Calculated properties

compound & symmetry & theory & result \\
\hline
AsMg4N6P & Cm & r2SCAN & volume of the conventional unit cell (24 atoms) 273.0 Å³ \\
TiCo2In & Fm-3m & PBEsol & volume of the conventional unit cell (Z = 4) 214.9 Å³ \\
LuPdP & Pnma & r2SCAN+rVV10 & volume of the conventional unit cell 201.5 Å³; number of atoms in the cell 12 \\
Pb2HfZrO6 & P4/mmm & MACE-MPA-0 (machine-learned potential) & volume of the conventional unit cell (10 atoms) 146.3 Å³ \\